Formula, Space group, Method, Result
Ga₄Te₃SSe₂, Cm, PBEsol, unit cell volume 621.7 Å³; number of formula units Z 2
InGaAs2, I-42d, PET-MAD-S 1.6 (machine-learned potential), volume of the conventional unit cell 407.9 Å³; number of atoms in the cell 16; volume per atom 25.50 Å³
CrTl intermetallic, Fd3̄m, r²SCAN+rVV10, unit cell volume 338.9 Å³; number of atoms in the cell 16
indium aluminum oxide (InAlO₃), R3m, MACE-MPA-0 (machine-learned potential), volume of the unit cell (hexagonal axes) 164.9 Å³; number of formula units Z 3